Calculated properties

According to r2SCAN+rVV10, Ba8PN3I4 in R-3m has a volume of 33 Å³ per atom. According to DFT-r2SCAN, orthorhombic HfTi2C in Cmmm has a width of hyperbolic range of 0.00 eV and a mean interband ε2 from 800 to 2500 nm of 25.